compound, symmetry, method, result
VMn2Tl3Te6, C2/m, r2SCAN+rVV10, ΔE_hull 12 meV atom⁻¹; energy of cohesion 3.28 eV per atom; density of states at the Fermi energy 0.39 per eV per atom; unrenormalized Sommerfeld coefficient γ_0 11.2 mJ/(mol K²); ρ 7.56 g cm⁻³; SOC-corrected formation energy -0.427 eV per atom
TiCu3F8, C222, r2SCAN+U, ΔE_hull 148 meV atom⁻¹; density of states at the Fermi energy 0.45 per eV per atom; unrenormalized Sommerfeld coefficient γ_0 12.7 mJ/(mol K²); ρ 3.92 g cm⁻³
Sc4CTe2Se, P2/m, r2SCAN meta-GGA, ΔE_hull 53 meV atom⁻¹; energy of cohesion 5.16 eV per atom; density of states at the Fermi energy 0.39 per eV per atom; unrenormalized Sommerfeld coefficient γ_0 7.36 mJ/(mol K²); ρ 5.27 g cm⁻³; SOC-corrected formation energy -1.306 eV per atom
U2CrRb2S6, C2/m, r2SCAN+rVV10, ΔE_hull 64 meV atom⁻¹; energy of cohesion 4.82 eV per atom; density of states at the Fermi energy 0.27 per eV per atom; unrenormalized Sommerfeld coefficient γ_0 7.0 mJ/(mol K²); ρ 4.80 g cm⁻³
Zn3Ti, Pmmn, r2SCAN meta-GGA, ΔE_hull 62 meV atom⁻¹; energy of cohesion 2.44 eV per atom; density of states at the Fermi energy 0.56 per eV per atom; unrenormalized Sommerfeld coefficient γ_0 5.32 mJ/(mol K²); ρ 6.86 g cm⁻³
TaRu3, Imm2, r2SCAN meta-GGA, ΔE_hull 103 meV atom⁻¹; energy of cohesion 6.88 eV per atom; density of states at the Fermi energy 0.60 per eV per atom; unrenormalized Sommerfeld coefficient γ_0 5.68 mJ/(mol K²); ρ 13.85 g cm⁻³; SOC-corrected formation energy -0.169 eV per atom
Co3FeP4, Pm, r2SCAN meta-GGA, ΔE_hull 0.0 meV atom⁻¹; energy of cohesion 4.54 eV per atom; density of states at the Fermi energy 0.34 per eV per atom; unrenormalized Sommerfeld coefficient γ_0 6.40 mJ/(mol K²); ρ 6.61 g cm⁻³
TaHfCAs, P-6m2, r2SCAN meta-GGA, ΔE_hull 13 meV atom⁻¹; energy of cohesion 7.11 eV per atom; density of states at the Fermi energy 0.15 per eV per atom; unrenormalized Sommerfeld coefficient γ_0 1.44 mJ/(mol K²); ρ 12.47 g cm⁻³; SOC-corrected formation energy -0.911 eV per atom
VCu2, P6/mmm, r2SCAN meta-GGA, ΔE_hull 53 meV atom⁻¹; energy of cohesion 4.10 eV per atom; density of states at the Fermi energy 0.28 per eV per atom; unrenormalized Sommerfeld coefficient γ_0 1.95 mJ/(mol K²); ρ 8.11 g cm⁻³
SnGdO, P4/nmm, r2SCAN meta-GGA, ΔE_hull 0.0 meV atom⁻¹; energy of cohesion 5.68 eV per atom; density of states at the Fermi energy 0.19 per eV per atom; unrenormalized Sommerfeld coefficient γ_0 1.32 mJ/(mol K²); ρ 7.74 g cm⁻³; SOC-corrected formation energy -2.307 eV per atom
Mn5WTa4, P4/mmm, r2SCAN meta-GGA, ΔE_hull 62 meV atom⁻¹; energy of cohesion 5.64 eV per atom; density of states at the Fermi energy 0.29 per eV per atom; unrenormalized Sommerfeld coefficient γ_0 6.8 mJ/(mol K²); ρ 14.09 g cm⁻³; SOC-corrected formation energy -0.056 eV per atom
RuY2GeSi, C2/m, r2SCAN meta-GGA, ΔE_hull 25 meV atom⁻¹; energy of cohesion 5.56 eV per atom; density of states at the Fermi energy 0.47 per eV per atom; unrenormalized Sommerfeld coefficient γ_0 5.55 mJ/(mol K²); ρ 6.26 g cm⁻³
Ni2BiO4, Fd-3m, r2SCAN meta-GGA, ΔE_hull 87 meV atom⁻¹; energy of cohesion 4.38 eV per atom; density of states at the Fermi energy 0.31 per eV per atom; unrenormalized Sommerfeld coefficient γ_0 5.11 mJ/(mol K²); ρ 7.76 g cm⁻³; SOC-corrected formation energy -1.045 eV per atom
La3PdZn, C2/m, r2SCAN meta-GGA, ΔE_hull 38 meV atom⁻¹; energy of cohesion 3.92 eV per atom; density of states at the Fermi energy 0.88 per eV per atom; unrenormalized Sommerfeld coefficient γ_0 10.35 mJ/(mol K²); ρ 7.12 g cm⁻³
PdRh5Fe6, Immm, r2SCAN meta-GGA, ΔE_hull 31 meV atom⁻¹; energy of cohesion 5.13 eV per atom; density of states at the Fermi energy 0.78 per eV per atom; unrenormalized Sommerfeld coefficient γ_0 22.0 mJ/(mol K²); ρ 9.81 g cm⁻³
GaCuMg14, P-6m2, r2SCAN meta-GGA, ΔE_hull 59 meV atom⁻¹; energy of cohesion 1.91 eV per atom; density of states at the Fermi energy 0.29 per eV per atom; unrenormalized Sommerfeld coefficient γ_0 11.0 mJ/(mol K²); ρ 2.35 g cm⁻³
Mo2TaSe4S2, R3m, r2SCAN+rVV10, ΔE_hull 0.0 meV atom⁻¹; energy of cohesion 5.05 eV per atom; density of states at the Fermi energy 0.25 per eV per atom; unrenormalized Sommerfeld coefficient γ_0 5.31 mJ/(mol K²); ρ 6.87 g cm⁻³; SOC-corrected formation energy -0.906 eV per atom
Ru4NbTi5, P4/mmm, r2SCAN meta-GGA, ΔE_hull 16 meV atom⁻¹; energy of cohesion 6.17 eV per atom; density of states at the Fermi energy 0.49 per eV per atom; unrenormalized Sommerfeld coefficient γ_0 11.7 mJ/(mol K²); ρ 8.14 g cm⁻³
Co4Ho3Ge13, Pm-3n, r2SCAN meta-GGA, ΔE_hull 68 meV atom⁻¹; density of states at the Fermi energy 0.29 per eV per atom; unrenormalized Sommerfeld coefficient γ_0 13.6 mJ/(mol K²); ρ 8.45 g cm⁻³
AlGaMgSc, Pmmm, r2SCAN meta-GGA, ΔE_hull 28 meV atom⁻¹; energy of cohesion 3.47 eV per atom; density of states at the Fermi energy 0.28 per eV per atom; unrenormalized Sommerfeld coefficient γ_0 2.60 mJ/(mol K²); ρ 3.79 g cm⁻³
Sr5Cu2In, I4/mcm, r2SCAN meta-GGA, ΔE_hull 34 meV atom⁻¹; energy of cohesion 2.57 eV per atom; density of states at the Fermi energy 0.61 per eV per atom; unrenormalized Sommerfeld coefficient γ_0 11.52 mJ/(mol K²); ρ 4.04 g cm⁻³
In3Ag2Ba3, Cmcm, r2SCAN meta-GGA, ΔE_hull 72 meV atom⁻¹; energy of cohesion 2.81 eV per atom; density of states at the Fermi energy 0.83 per eV per atom; unrenormalized Sommerfeld coefficient γ_0 15.68 mJ/(mol K²); ρ 6.17 g cm⁻³
SnPt4La6, Cmcm, r2SCAN meta-GGA, ΔE_hull 44 meV atom⁻¹; energy of cohesion 5.60 eV per atom; density of states at the Fermi energy 0.59 per eV per atom; unrenormalized Sommerfeld coefficient γ_0 15.2 mJ/(mol K²); ρ 8.73 g cm⁻³; SOC-corrected formation energy -1.065 eV per atom
Pd3SrB, I4mm, r2SCAN meta-GGA, ΔE_hull 91 meV atom⁻¹; energy of cohesion 4.54 eV per atom; density of states at the Fermi energy 0.35 per eV per atom; unrenormalized Sommerfeld coefficient γ_0 4.10 mJ/(mol K²); ρ 8.38 g cm⁻³